Within r2SCAN meta-GGA, Sr7Pd4O15 (Pc, #7) is found to have an energy separation ΔE to the next valence band of 0.00 eV. alpha-NaSbS2 was studied in r2SCAN meta-GGA, where its energy separation ΔE to the next valence band equals 0.77 eV. Within r²SCAN+rVV10, SrSnTeSe (Pmm2, #25) is found to have an energy separation ΔE to the next valence band of 1.54 eV. C9H11NO4S (P2_1, #4) was studied in r²SCAN+rVV10, where its energy separation ΔE to the next valence band equals 0.00 eV. K2Ag2SnTe4 (Fmm2, #42) was studied in r²SCAN+rVV10, where its energy separation ΔE to the next valence band equals 0.26 eV. KLiTlCl3 (P21/m) was studied in r²SCAN+rVV10, where its energy separation ΔE to the next valence band equals 0.22 eV. C16H13N3O (Pc, #7) was studied in r²SCAN+rVV10, where its energy separation ΔE to the next valence band equals 0.00 eV. Within r²SCAN+rVV10, C9H8OS (P212121) is found to have an energy separation ΔE to the next valence band of 0.00 eV. Within r²SCAN+rVV10, LiAlI4 (I-4, #82) is found to have an energy separation ΔE to the next valence band of 0.04 eV. Cd2PCl (I-42d, #122) was studied in r²SCAN+rVV10, where its energy separation ΔE to the next valence band equals 0.00 eV. Within r2SCAN meta-GGA, ilmenite NaBiO3 is found to have an energy separation ΔE to the next valence band of 0.00 eV. C14H9BrN4O (C2/m, #12) was studied in r²SCAN+rVV10, where its energy separation ΔE to the next valence band equals 0.00 eV.